{"formula": "Al4La2O9", "sg": "No. 55", "xc": "an estimate of Ce³⁺'s light (r2SCAN+U ΔSCF and a learned potential's force constants, scaled to measurement)", "estimated Ce³⁺ 5d–4f photoluminescence (PL) energy [eV]": 2.03}